* Cr3FeCo4 [Fmm2]: PET-OMat-S (machine-learned potential) volume of the conventional unit cell (32 atoms) 340.7 Å³, volume per atom 10.65 Å³